Calculated properties

Calculations on Zn2Ag2Y3 (C2/m) with r2SCAN meta-GGA yield a field gradient Vzz (Ag) of 1.98 ×10²¹ V/m², a field gradient's asymmetry (Ag) of 0.75, a field gradient Vzz (Zn) of 1.97 ×10²¹ V/m², a field gradient's asymmetry (Zn) of 0.74, a quadrupole coupling size (Zn) of 5.80 MHz and a highest NQR line (Zn) of 1.60 MHz.